## SrGe2P2 (R-3m)
r2SCAN+rVV10 results
remark: without LO-TO splitting
highest optical phonon frequency at Γ: 315 cm^-1

## Sr3ZnIrO6 (C2/c)
r2SCAN results
remark: has imaginary modes; without LO-TO splitting
highest optical phonon frequency at Γ: 657 cm^-1